triclinic TaSbO$_{4}$ in P$\bar{1}$
functional: r2SCAN meta-GGA
energy above the convex hull: 46 meV atom⁻¹
cohesive energy: 6.02 eV/atom
mass per unit volume: 7.32 g/cc
DFT+SOC formation energy: -2.367 eV/atom
measured: TaSbO4 (stibiotantalite, Pna21): density 7.53 g/cm³

rhombohedral Rb$_{4}$Ce$_{3}$S$_{8}$ in R$\bar{3}$m
functional: r2SCAN+rVV10
energy above the convex hull: 108 meV atom⁻¹
cohesive energy: 4.50 eV/atom
mass per unit volume: 3.44 g/cc

K4P4O8N4H4·4H2O in P21/c
functional: r2SCAN meta-GGA
energy above the convex hull: 65 meV atom⁻¹
cohesive energy: 4.20 eV/atom
mass per unit volume: 2.13 g/cc

RbTl(H2PO4)2 in P21
functional: r2SCAN meta-GGA
energy above the convex hull: 3 meV atom⁻¹
cohesive energy: 4.41 eV/atom
mass per unit volume: 3.84 g/cc
DFT+SOC formation energy: -1.798 eV/atom